Task: estimate the DFT (r2SCAN) result for Mg2Ag3Ga3 in Pmmm, no. 47.
Answer: ħω_p (intraband, unscreened) 7.88 eV, lowest unscreened intraband plasma energy over electric-field directions 7.50 eV, ħω of the lowest plasmon 11.62 eV, plasmonic figure of merit −ε′/ε″ at 633 nm 1.0, solar absorptance α_s (opaque) 18 % and light transmittance τ_v of a 10 nm layer 19 %

Task: estimate the r²SCAN+rVV10 result for Sr2PtAl in R3m.
Answer: ħω_p (intraband, unscreened) 4.15 eV, lowest unscreened intraband plasma energy over electric-field directions 3.06 eV, ħω of the lowest plasmon 6.98 eV, plasmonic figure of merit −ε′/ε″ at 633 nm 0.85, solar absorptance α_s (opaque) 38 % and light transmittance τ_v of a 10 nm layer 51 %

Q: What does DFT (r2SCAN) give for CaLa3Fe in Pm-3m, no. 221?
A: The ħω_p (intraband, unscreened) is 2.32 eV, the ħω of the lowest plasmon is 9.69 eV, the plasmonic figure of merit −ε′/ε″ at 633 nm is 0.24, the solar absorptance α_s (opaque) is 39 %, the light transmittance τ_v of a 10 nm layer is 26 % and the average interband ε₂ between 800 and 2500 nm is 40.

Task: estimate the DFT (r2SCAN) result for Ta5Nb6Pt in Immm, no. 71.
Answer: ħω_p (intraband, unscreened) 5.77 eV, lowest unscreened intraband plasma energy over electric-field directions 5.19 eV, ħω of the lowest plasmon 13.99 eV, plasmonic figure of merit −ε′/ε″ at 633 nm 0.32, solar absorptance α_s (opaque) 32 % and light transmittance τ_v of a 10 nm layer 20 %

Q: What does DFT (r2SCAN) give for Ba3Pd9SbP2 in P-3m1, no. 164?
A: The ħω_p (intraband, unscreened) is 1.66 eV, the lowest unscreened intraband plasma energy over electric-field directions is 1.29 eV, the ħω of the lowest plasmon is 10.15 eV, the solar absorptance α_s (opaque) is 56 %, the light transmittance τ_v of a 10 nm layer is 40 % and the width of the hyperbolic region is 0.00 eV.

Q: What does DFT (r2SCAN) give for NbVMn4 in F-43m, no. 216?
A: The ħω_p (intraband, unscreened) is 1.73 eV, the ħω of the lowest plasmon is 9.81 eV, the solar absorptance α_s (opaque) is 38 %, the light transmittance τ_v of a 10 nm layer is 15 % and the average interband ε₂ between 800 and 2500 nm is 59.

Task: estimate the DFT (r2SCAN) result for PtCuAg in I4mm, no. 107.
Answer: ħω_p (intraband, unscreened) 7.06 eV, lowest unscreened intraband plasma energy over electric-field directions 6.25 eV, plasmonic figure of merit −ε′/ε″ at 633 nm 0.33, solar absorptance α_s (opaque) 32 %, light transmittance τ_v of a 10 nm layer 25 % and width of the hyperbolic region 0.00 eV

Q: What does DFT (r2SCAN) give for Sc4Cd3Al in P4/mmm?
A: The ħω_p (intraband, unscreened) is 3.41 eV, the lowest unscreened intraband plasma energy over electric-field directions is 2.75 eV, the ħω of the lowest plasmon is 12.62 eV, the plasmonic figure of merit −ε′/ε″ at 633 nm is 0.15, the solar absorptance α_s (opaque) is 47 % and the light transmittance τ_v of a 10 nm layer is 30 %.

Task: estimate the DFT (r2SCAN) result for Zr2Pt9In in P4/mmm.
Answer: ħω_p (intraband, unscreened) 2.85 eV, lowest unscreened intraband plasma energy over electric-field directions 2.62 eV, ħω of the lowest plasmon 12.86 eV, solar absorptance α_s (opaque) 42 %, light transmittance τ_v of a 10 nm layer 11 % and width of the hyperbolic region 0.00 eV

Task: estimate the DFT (r2SCAN) result for Y12Pd6Bi in Im-3, no. 204.
Answer: ħω_p (intraband, unscreened) 1.60 eV, ħω of the lowest plasmon 12.25 eV, solar absorptance α_s (opaque) 46 %, light transmittance τ_v of a 10 nm layer 29 % and average interband ε₂ between 800 and 2500 nm 35

Task: estimate the r²SCAN+rVV10 result for ZnSn2Bi in R3m, no. 160.
Answer: ħω_p (intraband, unscreened) 6.83 eV, lowest unscreened intraband plasma energy over electric-field directions 5.98 eV, ħω of the lowest plasmon 13.20 eV, plasmonic figure of merit −ε′/ε″ at 633 nm 1.2, solar absorptance α_s (opaque) 21 % and light transmittance τ_v of a 10 nm layer 19 %

Task: estimate the DFT (r2SCAN) result for CaGa2Al2 in P4/nmm, no. 129.
Answer: ħω_p (intraband, unscreened) 4.46 eV, lowest unscreened intraband plasma energy over electric-field directions 1.86 eV, ħω of the lowest plasmon 13.58 eV, solar absorptance α_s (opaque) 40 %, light transmittance τ_v of a 10 nm layer 14 % and width of the hyperbolic region 0.16 eV